First-principles data

PdLi2I6 (#139) | r²SCAN | unit-cell volume (Z = 2) 653.5 Å³